Computed values

We ran MS1 on tetragonal TaZnGe2 (space group #123) and found that its volume of the unit cell is 64.35 Å³ and its number of atoms in the cell is 4.
We ran r²SCAN on orthorhombic ThRuIn (space group #62) and found that its volume of the unit cell (Z = 4) is 270.5 Å³.
When monoclinic AlSc2GaN4 (space group #10) is calculated with GGA-PBEsol, the volume of the unit cell is 80.29 Å³, the number of formula units Z is 1 and the volume per atom is 10.04 Å³.
We ran r2SCAN+rVV10 on orthorhombic Sc2S2IBr (space group #25) and found that its volume of the unit cell is 164.4 Å³, its number of formula units Z is 1 and its volume per atom is 27.40 Å³.
We ran r²SCAN on orthorhombic ZrPdP (space group #62) and found that its volume of the unit cell is 191.0 Å³ and its number of atoms in the cell is 12.
When α-GeSe (space group #62) is calculated with rev-vdW-DF2, the volume of the unit cell is 189.1 Å³ and the number of atoms in the cell is 8.
When rhombohedral Na3Sn2ClF6 (space group #167) is calculated with revPBE+D3, the volume of the unit cell (hexagonal axes) is 1254 Å³ and the number of formula units Z is 6.
When monoclinic Mg3ScAlN4 (space group #15) is calculated with r²SCAN, the volume of the unit cell (Z = 8) is 838.8 Å³ and the volume per atom is 11.65 Å³.
We ran GGA-PBEsol on tetragonal CaMnSi (space group #129) and found that its volume of the unit cell (Z = 2) is 115.0 Å³ and its volume per atom is 19.17 Å³.
When tetragonal PdNi3 (space group #123) is calculated with GGA-PBEsol, the volume of the unit cell (4 atoms) is 46.11 Å³.
When orthorhombic Be2PN3 (space group #36) is calculated with GGA-PBEsol, the volume of the unit cell (24 atoms) is 187.1 Å³ and the volume per atom is 7.797 Å³.
When hexagonal SiGe (space group #194) is calculated with AM05, the volume of the unit cell (4 atoms) is 71.03 Å³ and the volume per atom is 17.76 Å³.
We ran GGA-PBEsol on rhombohedral Cd2Mg3SSe4 (space group #160) and found that its volume of the unit cell (hexagonal axes, 30 atoms) is 786.0 Å³.
When rock-salt YTe (space group Fm-3m) is calculated with GGA-PBEsol, the volume of the unit cell is 224.8 Å³ and the number of formula units Z is 4.
We ran r2SCAN+rVV10 on orthorhombic Er2PoS2 (space group #71) and found that its volume of the unit cell (10 atoms) is 295.5 Å³ and its volume per atom is 29.55 Å³.
When orthorhombic PtCoGeSi (space group #31) is calculated with optB86b-vdW, the volume of the unit cell (Z = 2) is 113.8 Å³.